Computed values

At the MACE-MPA-0 (machine-learned potential) level, cubic ZrMnZn$_4$ (F-43m) shows a cell volume V (24 atoms) of 373.1 Å³.
According to r2SCAN, orthorhombic La$_3$MnSi$_6$ (Cmcm) has a volume of the conventional unit cell (40 atoms) of 835.6 Å³.
At the PET-OMAD-S (machine-learned potential) level, tetragonal Cd$_2$OTe (I-42d) shows a unit cell volume of 373.9 Å³ and a number of atoms in the cell of 16.
According to PBEsol, tetragonal BaSr$_2$In$_3$ (P4/mmm) has a unit cell volume of 200.7 Å³ and a number of atoms in the cell of 6.